compound  space group  method  unit cell volume (hexagonal axes, 30 atoms) [Å³]
Sm2O3  R-3c  DFT-r2SCAN  476.7